crystal, space group, system, functional, remark, result
Sr3RhCu, P21/m, -, r2SCAN, "metallic, and in good metals electrons carry most of the heat", B/G 1.90; longitudinal speed of sound 3.02 km s⁻¹; shear sound velocity 1.68 km s⁻¹; average elastic wave velocity v_m 1.87 km s⁻¹; Debye temperature θ_D 175 K; minimum lattice thermal conductivity 0.35 W/mK
ordered In₀.₅Ga₀.₅P₀.₂₅As₀.₇₅, "P3m1, #156", pressurized to 4 GPa, PET-MAD-S 1.6 (machine-learned potential), -, lowest zone-center optical phonon frequency (negative if imaginary) 37.72 1/cm
NaAlP2S6, Fdd2, -, r2SCAN+rVV10, -, mean atomic volume 22.6 Å³/atom
Hf1 Nb2 Sn1, "P4/mmm, #123", -, r2SCAN, -, volume-normalised absorption cross-section of a small spherical particle in water over 400–700 nm 12 μm²/μm³; volume-normalised absorption cross-section of a small spherical particle in water over 700–1350 nm 4.3 μm²/μm³
cesium bromodiiodide, "Pnma, #62", -, r2SCAN+SOC, -, VB spin splitting 0.00 meV; valence-band spin-splitting coefficient α 0.00 eV Å; SOC-induced conduction-band spin splitting 0.00 meV; spin-splitting parameter α of the conduction band 0.00 eV Å
Al1 La2 Si3, "Imm2, #44", -, r2SCAN, -, "colour parameter L* 76; a* coordinate in CIELAB color space 2; CIE 1976 b* coordinate 5; CIE 1976 a,b chroma 5"
Remeika phase La₃Rh₄Sn₁₃, -, -, r2SCAN, -, dip position in the reflection spectrum 430 nm; reflectance at the dip 53 %
Se3 Zr2, "Cc, #9", -, r2SCAN, -, Zr 4d PDOS per atom integrated over occupied states 3.0; Se 4p PDOS per atom integrated over occupied states 4.5; occupied Se 4p band center relative to the Fermi level -4.03 eV
In1 N3 O1 Sn2, "R-3m, #166", -, r2SCAN, -, mean atomic volume 13.4 Å³/atom
Ag1 Ba1 P1 Ru1, "P4/nmm, #129", -, r2SCAN, -, "colour parameter L* 71; a* coordinate in CIELAB color space 2; CIE 1976 b* coordinate 9; CIE 1976 a,b chroma 9"
Al8 Fe4 Tb1, "I4/mmm, #139", -, r2SCAN, -, Tb 5d PDOS per atom integrated over occupied states 2.5; occupied Tb 5d band center relative to the Fermi level -2.60 eV; Fe 3d PDOS per atom integrated over occupied states 6.9; occupied Fe 3d band center relative to the Fermi level -2.27 eV; Al 3p PDOS per atom integrated over occupied states 2.3; occupied Al 3p band center relative to the Fermi level -3.81 eV
Ag1 Ba2 Pd3, "R-3m, #166", -, r2SCAN, -, Ba-site V_zz 0.09 ×10²¹ V/m²; EFG asymmetry (Ba) 0.00; Ba quadrupolar coupling constant C_Q (absolute value) 0.537 MHz; highest zero-field quadrupole resonance frequency of the Ba nuclei 0.268 MHz; Pd-site V_zz -12.2 ×10²¹ V/m²; EFG asymmetry (Pd) 0.35
Cs2 O13 V5, "I4mm, #107", -, r2SCAN+U, -, net spin moment 0.00 μB/atom
Co1 Ni2, "Immm, #71", -, r2SCAN, -, calculated E_gap 0.00 eV
Al9 Co4 Er11, "Cmmm, #65", -, r2SCAN+rVV10, -, W_ad on Cu(001) (r²SCAN+rVV10) 1.11 J/m^2
Eu1 Ge1 Ir2 Si1, "I4mm, #107", -, r2SCAN, -, nearest-neighbour bond length d(Ir–Si) 2.37 Å; nearest-neighbour bond length d(Ir–Ge) 2.48 Å; nearest-neighbour bond length d(Eu–Ge) 3.18 Å
C2 Mn1 Sc2, "C2/m, #12", -, r2SCAN, -, stiffness matrix element C11 246 GPa; stiffness matrix element C12 52.2 GPa; stiffness matrix element C13 59.4 GPa; stiffness matrix element C22 289 GPa; stiffness matrix element C23 49.1 GPa; stiffness matrix element C33 215 GPa
RbTlRe2O8, P-3m1, -, HSE06, -, calculated lowest direct bandgap 4.85 eV; calculated band gap in the presence of spin-orbit coupling 4.68 eV; calculated minimum direct band gap with spin-orbit coupling 4.70 eV
Mn4 O12 P3 Rb1, "Pnnm, #58", -, r2SCAN+U, -, electron effective mass m* 0.53 m0
SrAuBi, I41md, -, r2SCAN, -, density 8.815 g/cm3; avg. NN distance r_NN 3.031 Å; lattice constant a 4.682 Å; unit-cell edge length c 16.96 Å; ⟨d⟩ from the Au site to its 3 NNs 2.766 Å
Sb1 Ti1 Zr1, "I4/mmm, #139", -, r2SCAN, -, electronic density of states N(E_F) with SO coupling 0.43 per eV per atom
Sm₂O₂Se(01-11)/rhombohedral barium titanate (11-20) junction, -, -, r2SCAN+rVV10 with HSE06 band edges, 4f levels left out, valence band lineup (Sm₂O₂Se measured from BaTiO₃) 2.51 eV; conduction band lineup (Sm₂O₂Se measured from BaTiO₃) 1.82 eV
RbGdMnO3, Cmcm, -, HSE06, -, calculated lowest direct bandgap 3.09 eV
H1 K1 P2 S6, "C2/c, #15", -, r2SCAN+rVV10, -, distance to the convex hull 52 meV/atom; atomisation energy per atom 3.33 eV per atom; density 1.97 g/cm3
ordered CoTeCl₀.₅Br₀.₅, "Pmm2, #25", -, BEEF-vdW, doubtful, density of electronic states g(E) within roughly 0.4 eV on either side of the Fermi level 0.768 states/eV per atom
As2 Mg4 O1, "I4/mmm, #139", -, r2SCAN, -, rate of change of the band gap with pressure 33.5 meV/GPa; calculated V(dE_g/dV) -2.78 eV; calculated hydrostatic deformation potential of the lowest direct gap (dE/d ln V) -2.87 eV; bulk modulus under hydrostatic loading 83.2 GPa
cesium hexafluorohafnate, "P-3m1, #164", free carriers (electrons), HSE06+SOC, -, thermoelectric power at 300 K and a carrier density of 1e+18 cm⁻³ -416 μV K⁻¹; thermoelectric power at 300 K and a carrier density of 1e+19 cm⁻³ -224 μV K⁻¹; thermoelectric power at 300 K and a carrier density of 1e+20 cm⁻³ -71 μV K⁻¹; thermoelectric power at 300 K and a carrier density of 1e+21 cm⁻³ -25 μV K⁻¹
RbLuF4, Cmcm, -, r2SCAN, -, conduction-band effective mass along a 0.57 m0; electron effective mass along [010] 0.58 m0; m_e*[001] 0.58 m0
RbSr2CdF8, Pmmm, -, r2SCAN, -, mean atomic volume 16.6 Å³/atom
Ba2 S6 U1, "P4₂/nmc, #137", -, r2SCAN+rVV10, -, electron density-of-states effective mass 5.4 m0; effective density of states in the conduction band at 300 K 3.1e+20 cm^-3; energy distance to the next-lowest conduction band with the same spin orientation 0.00 eV; energy distance to the bottom of the conduction band of opposite spin 0.13 eV; hole eff. mass 2.8 m0; hole density-of-states effective mass 2.6 m0
cesium hexafluoroaluminate, "R-3, #148", -, r2SCAN, -, mean atoms-in-molecules (AIM) basin volume for Cs 34.2 Å³; mean atoms-in-molecules (AIM) basin volume for Al 3.0 Å³; mean atoms-in-molecules (AIM) basin volume for F 15.5 Å³
AgIn5S8, F-43m, "In vacancy, site 4c at 0.25 0.25 0.25", HSE06, further charges may be stable, (+1/-3) CTL above the VBM 0.70 eV; (+1/-3) CTL below the CBM 0.25 eV